InGa2AlO6 [C2/c] (at 600 K) was studied in DFT (r2SCAN), where its cubic-to-harmonic force ratio in percent at classical thermal displacements equals 20, its percentage contribution of four-phonon processes to the scattering of heat-carrying phonons equals 7 and its percentage contribution of tunneling to thermal conductivity equals 9.
Within r2SCAN+rVV10, trigonal ordered MgTe₀.₂Se₀.₈ [P3m1, #156] (calculated at 300 K) is found to have a cubic-to-harmonic force ratio in percent at classical thermal displacements of 22, a percentage contribution of four-phonon processes to the scattering of heat-carrying phonons of 18 and a percentage contribution of tunneling to thermal conductivity of 2.
Within DFT (r2SCAN), AlB2-type TaB2 [P6/mmm] (at 300 K) is found to have a cubic-to-harmonic force ratio in percent at classical thermal displacements of 14, a percentage contribution of four-phonon processes to the scattering of heat-carrying phonons of 9 and a percentage contribution of tunneling to thermal conductivity of 0.00.
Dy3NiAlS7 [P63] (at 600 K) was studied in DFT (r2SCAN), where its cubic-to-harmonic force ratio in percent at classical thermal displacements equals 25, its percentage contribution of four-phonon processes to the scattering of heat-carrying phonons equals 10 and its percentage contribution of tunneling to thermal conductivity equals 26.
Within r2SCAN+U, tetragonal zirconium tungsten oxide (ZrWO₄) [I4₁/amd, #141] (calculated at 600 K) is found to have a cubic-to-harmonic force ratio in percent at classical thermal displacements of 18, a percentage contribution of four-phonon processes to the scattering of heat-carrying phonons of 7 and a percentage contribution of tunneling to thermal conductivity of 17.
Within r2SCAN+U, monoclinic lanthanum manganese oxide (La₂MnO₆) [C2/c, #15] (calculated at 300 K) is found to have a cubic-to-harmonic force ratio in percent at classical thermal displacements of 15, a percentage contribution of four-phonon processes to the scattering of heat-carrying phonons of 15 and a percentage contribution of tunneling to thermal conductivity of 11.
rhombohedral rubidium calcium bromide (Rb₄CaBr₆) [R3̄c, #167] (calculated at 300 K) was studied in r2SCAN+rVV10, where its cubic-to-harmonic force ratio in percent at classical thermal displacements equals 28, its percentage contribution of four-phonon processes to the scattering of heat-carrying phonons equals 13 and its percentage contribution of tunneling to thermal conductivity equals 39.
cubic lanthanum platinum oxide (La₂Pt₂O₇) [Fd3̄m, #227] (calculated at 300 K) was studied in DFT (r2SCAN), where its cubic-to-harmonic force ratio in percent at classical thermal displacements equals 13, its percentage contribution of four-phonon processes to the scattering of heat-carrying phonons equals 6 and its percentage contribution of tunneling to thermal conductivity equals 3.
AlRuO4 [P21/c] (at 600 K) was studied in DFT (r2SCAN), where its cubic-to-harmonic force ratio in percent at classical thermal displacements equals 18, its percentage contribution of four-phonon processes to the scattering of heat-carrying phonons equals 6 and its percentage contribution of tunneling to thermal conductivity equals 5.
Within DFT (r2SCAN), Mg2Zn3SeS4 [I-4m2] (at 600 K) is found to have a cubic-to-harmonic force ratio in percent at classical thermal displacements of 29, a percentage contribution of four-phonon processes to the scattering of heat-carrying phonons of 22 and a percentage contribution of tunneling to thermal conductivity of 5.
Within DFT (r2SCAN), Sb3O4Cl [P2/c] (at 300 K) is found to have a cubic-to-harmonic force ratio in percent at classical thermal displacements of 16, a percentage contribution of four-phonon processes to the scattering of heat-carrying phonons of 16 and a percentage contribution of tunneling to thermal conductivity of 25.
SnTa2O6 [C2/c] (at 600 K) was studied in DFT (r2SCAN), where its cubic-to-harmonic force ratio in percent at classical thermal displacements equals 21, its percentage contribution of four-phonon processes to the scattering of heat-carrying phonons equals 24 and its percentage contribution of tunneling to thermal conductivity equals 37.